First-principles data

1. monoclinic Pt$_2$Se$_4$Te$_2$V [C2/m]: PBEsol+DMFT γ$_{el}$ 65.943 mJ/(mol K²)
2. MAX-phase CGeV$_2$, under an applied pressure of 9 GPa: PBEsol+DMFT γ$_{el}$ 7.368 mJ/(mol K²) [measured: CGeV2 (MAX phase, P63/mmc) at ambient pressure: Sommerfeld coefficient 19 mJ/(mol K²) (low-temperature heat capacity)]
3. NiAs-type TiAs [P63/mmc], at 8 GPa: PBEsol+DMFT γ$_{el}$ 4.608 mJ/(mol K²)
4. Y2Rh2In [Immm], (010) surface, 8.7 Å film: PBEsol+DMFT γ$_{el}$ 7.905 mJ/(mol K²)
5. tetragonal RhTa [P4/nmm], (001) slab, 6.0 Å slab: PBEsol+DMFT γ$_{el}$ 8.076 mJ/(mol K²)
6. cubic AlPd$_3$ [Pm$\bar{3}$m]: PBEsol+DMFT γ$_{el}$ 6.184 mJ/(mol K²)
7. Zr2MoSe3Te3 [P3m1]: PBEsol+DMFT γ$_{el}$ 8.073 mJ/(mol K²)
8. tetragonal BaFPRu [P4/nmm]: PBEsol+DMFT γ$_{el}$ 3.252 mJ/(mol K²)
9. tetragonal Au$_6$NbNi [P4/mmm]: PBEsol+DMFT γ$_{el}$ 40.584 mJ/(mol K²)
10. orthorhombic CoHfSi [Pnma]: PBEsol+DMFT γ$_{el}$ 5.769 mJ/(mol K²)
11. FeCrTa2 [P4/mmm]: PBEsol+DMFT γ$_{el}$ 9.452 mJ/(mol K²)
12. rhombohedral Al$_4$Co$_2$Ir [R$\bar{3}$m]: PBEsol+DMFT γ$_{el}$ 15.582 mJ/(mol K²)